CH3N5OZn (No. 57), (100) face, H-terminated, with O beneath, from the bulk band edges by HSE => surface electron affinity 0.72 eV